First-principles data

La2ScGa2 (C2/m)
functional: DFT-r2SCAN
C46: -2.4 GPa

Ag₂CuGeS₄ (I4̄)
functional: DFT-r2SCAN
Bader volume averaged over Ag sites: 21.0 Å³
Bader volume averaged over Cu sites: 13.4 Å³
Bader volume averaged over Ge sites: 13.3 Å³
Bader volume averaged over S sites: 24.3 Å³